HfS$_{5}$ (space group Cmcm) | Meep, on r2SCAN | wire-grid extinction ratio (ER) at λ = 365 nm 15.4 dB | transmittance of the wire-grid polariser at a wavelength of 365 nm 65 %
La$_{2}$Pt$_{3}$Ge (space group R-3m) | Meep, on r2SCAN | wire-grid extinction ratio (ER) at λ = 365 nm 24.2 dB | transmittance of the wire-grid polariser at a wavelength of 365 nm 65 %
9R-barium manganite (space group R-3m), gap: own, wavelength: 365, period: 100, width: 30, height: 150 | Meep, on r2SCAN | wire-grid extinction ratio (ER) at λ = 365 nm 15.7 dB | transmittance of the wire-grid polariser at a wavelength of 365 nm 73 %
Sc$_{4}$IrTe (space group Pnma) | Meep, on r2SCAN+rVV10 | wire-grid extinction ratio (ER) at λ = 365 nm 28.9 dB | transmittance of the wire-grid polariser at a wavelength of 365 nm 65 %